First-principles data

We ran DFT (r2SCAN) on a (010)-oriented orthorhombic Pt2B surface [Fddd] (8.6 Å thick film) and found that its theoretical VBM–CBM gap is 0.00 eV.

We ran hybrid DFT (HSE06) on yellow-phase rubidium tin iodide and found that its theoretical VBM–CBM gap is 2.58 eV.

When monoclinic ordered K1.5Na0.5AuAs [Pm] is calculated with hybrid DFT (HSE06), the theoretical VBM–CBM gap is 1.31 eV.

When rhombohedral K2CaMnCl6 [R-3] is calculated with hybrid DFT (HSE06), the theoretical VBM–CBM gap is 5.80 eV.

We ran HISS+SOC on monoclinic CoNiGe2 [P21/m] and found that its theoretical VBM–CBM gap is 0.00 eV.

When Ti3RuCu4 [P4/mmm] is calculated with DFT (r2SCAN), the theoretical VBM–CBM gap is 0.00 eV.

When Ti4MoIr3 [I4/mmm] (on the lattice of Hf4MoIr3) is calculated with PBEsol+SOC, the theoretical VBM–CBM gap is 0.00 eV.

When monoclinic Hf4PdPtNi2Si4 [Pm] is calculated with hybrid DFT (HSE06), the theoretical VBM–CBM gap is 0.86 eV.